Computed values

We ran DFT-r2SCAN on η-AuSn4 (Ccce) and found that its longest Au bond length in the first coordination shell is 2.902 Å.